Calculated properties

When Hf4 Rh1 Zn1 (space group P4/mmm) is calculated with DFT-r2SCAN, the average volume per atom is 19.1 Å³/atom. When matlockite-type PbBrF is calculated with HSE06+D3, on the crystal relaxed again in that (remark: relaxed again to a c axis 7% shorter than its ground state's), the polycrystalline shear modulus G is 21.1 GPa, the Young's modulus (isotropic average) is 55.6 GPa, the ν (polycrystalline) is 0.316, the elastic constant C11 is 82.7 GPa, the elastic constant C12 is 44.2 GPa and the elastic constant C13 is 40.1 GPa. We ran r2SCAN+rVV10 on SnS2 (space group R-3m) (at 300 K) and found that its grain-interior phonon thermal conductivity parallel to a at 100 nm grain size is 9.2 W/(m K), its κL ∥ b (within one 100 nm grain) is 9.2 W/(m K) and its lattice contribution to the thermal conductivity along c within one grain of size 100 nm is 0.92 W/(m K). When As2 Ra1 Th1 (space group R-3m) is calculated with DFT-HSE06, the calculated direct gap Eg^dir is 0.97 eV, the calculated band gap with SOC is 0.57 eV and the calculated minimum vertical band gap in the presence of SOC is 0.70 eV. We ran r2SCAN+U on Cu1 Fe1 Lu2 O5 (space group R3m) and found that its B0 is 160 GPa. We ran DFT-r2SCAN on MgHfPd6 (space group P4/mmm) and found that its elastic shear modulus is 59.8 GPa, its Young modulus is 160 GPa, its Poisson's ratio ν is 0.34, its mass density is 11.2 g/cm^3, its bulk modulus (K) is 162 GPa and its universal elastic anisotropy (AU) is 1.5. When 18R-ZnS (space group R3m) is calculated with DFT-r2SCAN, the in-plane (ab) hole effective mass is 0.98 m_e and the hole effective mass along c is 1.3 m_e. As measured, ZnS (wurtzite, P63mc) has a hole mass of 1.4 m_e (along c, A valence band). As measured, ZnS (α, P63mc) has a hole mass of 0.5 m_e (in the basal plane). When Ag1 F9 K3 Ni2 (space group C2/m) is calculated with r2SCAN+U, the Ag-site Vzz is -19.2 ×10²¹ V/m², the asymmetry parameter of the electric field gradient at Ag is 0.05, the Ni-site Vzz is -1.62 ×10²¹ V/m², the asymmetry parameter of the electric field gradient at Ni is 0.02, the magnitude of the Ni quadrupole coupling constant is 6.34 MHz and the frequency of the uppermost Ni NQR line is 3.17 MHz. When S2 Tl1 Y1 (space group C2/m) is calculated with DFT-PBEsol, the B0 is 51 GPa. We ran DFT-r2SCAN on Cr1 V3 (space group R-3m) and found that its C_abs/V of a small sphere in water (400–700 nm) is 9.7 μm²/μm³ and its C_abs/V of a small sphere in water (700–1350 nm) is 4.1 μm²/μm³. When V_Ga in Al1 Ga1 O3 (space group R32) (at the allowed chemical potentials that minimize its formation energy) is calculated with r2SCAN with HSE06 band edges, the formation energy (charge +2, Fermi level at VBM) is 3.46 eV, the formation energy (charge +1, Fermi level at VBM) is 4.55 eV, the formation energy (charge -2, Fermi level at VBM) is 9.06 eV and the formation energy (charge -3, Fermi level at VBM) is 11.87 eV. We ran DFT-HSE06 on Al1 Fe5 (space group C2/m) (in the ferromagnetic phase) (remark: doubtful: it includes the strain energy of another functional's geometry) and found that its heat of formation is -0.01 eV/atom.